First-principles data

AuTeO4 in Cmmm, no. 65
functional: r²SCAN+rVV10
ρλ figure of merit along the worst transport axis: 82.1 ×10⁻¹⁶ Ω m²

Sc4Mo2Ga3C3 in C2/c
functional: DFT (r2SCAN)
ρλ figure of merit along the worst transport axis: 58.6 ×10⁻¹⁶ Ω m²

Mg4ZrAu5 in P4/mmm, no. 123
functional: DFT (r2SCAN)
ρλ figure of merit along the worst transport axis: 16.9 ×10⁻¹⁶ Ω m²
spin polarization P of the electric current: -1 %

SrCu4Al6 in P-6m2, no. 187
functional: DFT (r2SCAN)
ρλ figure of merit along the worst transport axis: 26.4 ×10⁻¹⁶ Ω m²

Ni3O2(BO3) in P2/m, no. 10
functional: r²SCAN+U
ρλ figure of merit along the worst transport axis: 61.8 ×10⁻¹⁶ Ω m²
spin polarization P of the electric current: 100 %

NiPtBi4 in P2_1/c, no. 14
functional: r²SCAN+rVV10
ρλ figure of merit along the worst transport axis: 27.9 ×10⁻¹⁶ Ω m²

Ba2PdZn4Si3 in P-4m2, no. 115
functional: DFT (r2SCAN)
ρλ figure of merit along the worst transport axis: 86.4 ×10⁻¹⁶ Ω m²

LaNi3Au2 in P6/mmm
functional: DFT (r2SCAN)
ρλ figure of merit along the worst transport axis: 19.2 ×10⁻¹⁶ Ω m²
spin polarization P of the electric current: 3 %